Simulation summary

We ran r²SCAN+rVV10 on Cs1 Mg1 Sc1 Te3 (space group #63) and found that its formation energy is -1.34 eV/atom.